Computed values

Sn2TeS6 in P-31m by r2SCAN and r2SCAN+rVV10 -> optical permittivity ε_opt 9.01, ionic permittivity 23.6, refractive index (RI) 3.00, linear birefringence 0.899, R (below E_g) 0.250, electronic polarizability 37.2 Å³ per formula unit
Fe2Ni6Au in C2/m by r²SCAN -> net magnetic moment μ 1.14 Bohr magnetons per atom
Ca2Rh3Al in R-3m by r²SCAN -> imaginary part of the interband dielectric function at 3 eV 9.4, imaginary part of the interband dielectric function at 5 eV 6.7
Pd5ZnAl6 in P2/m by r²SCAN -> Pd 4d projected DOS at the Fermi level (states/eV per Pd atom) 0.16, Zn 3d projected DOS at the Fermi level (states/eV per Zn atom) 0.010, Al 3p projected DOS at the Fermi level (states/eV per Al atom) 0.26
Rb3Ac3PuO8 in R-3m by r2SCAN+U -> spin splitting between the valence band edges 1.03 eV, onset of opposite-spin states above the bottom of the conduction band 0.63 eV
Ba2(TeO2)(TeO3) in Pm by HSE -> calculated bandgap energy 1.48 eV
LiEuSn in Pnma by r2SCAN, quasi-harmonic to first order -> mean linear thermal expansion coefficient at room temperature from r2SCAN 19.5 ppm/K, average Grüneisen parameter at room temperature (r2SCAN) 1.32, α_V B_T (300 K, r²SCAN) 2.01 MPa/K
benitoite-type BaSi4O9 by r²SCAN (remark: without LO-TO splitting) -> highest phonon wavenumber at q = 0 (without LO–TO splitting) 1177 cm^-1